compound	space group	functional	result
Sn(100)/Pt(111) interface, lattice match 2	-	r2SCAN+rVV10	work of separation W_sep 2.97 J m-2; shortest interatomic distance across the interface 2.63 angstrom; interfacial contact potential -1.69 eV
tetragonal ScNiRu₂C	No. 123	DFT-r2SCAN	μ_Sc -0.07 μ_B; μ_Ni 0.41 μ_B; μ_Ru 0.33 μ_B